First-principles data

Calculations on L10 NiCu with r2SCAN yield a cell volume of 21.73 Å³ and a number of formula units Z of 1.
With r2SCAN, we obtain for Y2IrGe2 [P4/mbm] a cell volume (Z = 2) of 197.5 Å³.
With r2SCAN, we obtain for DyHg$_2$ [P6/mmm] a cell volume (Z = 1) of 70.77 Å³.
With PBEsol, we obtain for HfTiW$_2$As$_4$ [Cm] a cell volume of 543.0 Å³, a number of atoms in the cell of 32 and a volume per atom of 16.97 Å³.
With PBEsol, we obtain for BaAl2SnO6 [R32] a cell volume (hexagonal axes) of 332.4 Å³, a number of atoms in the cell of 30 and a volume per atom of 11.08 Å³.
Calculations on CaNd$_2$Te$_4$ [I$\bar{4}$2d] with r²SCAN+rVV10 yield a cell volume of 865.8 Å³ and a number of formula units Z of 4.
Calculations on BaZnAsF [P4/nmm] with SevenNet-l3i5+D3(BJ) (machine-learned potential) yield a cell volume of 171.3 Å³, a number of atoms in the cell of 8 and a volume per atom of 21.41 Å³.
With r2SCAN, we obtain for BeS2 [I-42d] a cell volume (24 atoms) of 412.8 Å³.
Calculations on GaAl5As6 [Pmm2] with GFN1-xTB (tight binding) yield a cell volume of 264.6 Å³, a number of atoms in the cell of 12 and a volume per atom of 22.05 Å³.
Calculations on trigonal Ta2HfMoSe8 [P3m1] with PBE+D3(BJ) yield a cell volume of 259.3 Å³, a number of atoms in the cell of 12 and a volume per atom of 21.61 Å³.
With PBEsol, we obtain for RbWO$_3$ [Pm$\bar{3}$m] a cell volume (5 atoms) of 61.85 Å³ and a volume per atom of 12.37 Å³.
Calculations on LiAuS$_2$ [Pnnm] with MACE-MPA-0 (machine-learned potential) yield a cell volume of 162.0 Å³, a number of formula units Z of 2 and a volume per atom of 20.25 Å³.